Computed values

DFT (r2SCAN) run on BaIn(BF4)F2 (P1) finished: hole eff. mass (8° from a) = 3.0 m_0, hole effective mass at 8° from the b axis = 4.6 m_0
r²SCAN+U+rVV10 run on NaMnInCl4 (P21/m) finished: c-axis hole mass mh,c = 0.73 m_0, hole effective mass along [010] = 3.0 m_0
DFT (r2SCAN) run on OsSi2 (Cmce, no. 64) finished: hole effective mass along [010] = 0.45 m_0, c-axis hole mass mh,c = 0.60 m_0, hole effective mass along the a axis = 0.60 m_0
DFT (r2SCAN) run on KBiMo2O8 (P-3m1, no. 164) finished: in-plane (ab) hole effective mass = 2.0 m_0, c-axis hole mass mh,c = 32 m_0
r²SCAN+rVV10 run on Cs3AgCd2Br8 (P-3m1) finished: in-plane (ab) hole effective mass = 1.9 m_0, c-axis hole mass mh,c = 39 m_0
r²SCAN+rVV10 run on C10H24AlN3 (P-1, no. 2) finished: hole effective mass at 12 degrees from the direction perpendicular to the bc plane = 6.9 m_0, effective hole mass 22° away from the [10−1] direction = 9.9 m_0, hole effective mass at 16° from the b axis = 31 m_0
r²SCAN+U+rVV10 run on MnIn2Cl4 (Pbam, no. 55) finished: c-axis hole mass mh,c = 0.32 m_0, hole effective mass along the a axis = 0.42 m_0, hole effective mass along [010] = 0.76 m_0
r²SCAN+rVV10 run on ErTmAg2S4 (P2/m) finished: hole effective mass mh* at 7° from the (001) normal = 0.55 m_0, hole eff. mass (7° from a) = 0.70 m_0, hole effective mass along [010] = 0.72 m_0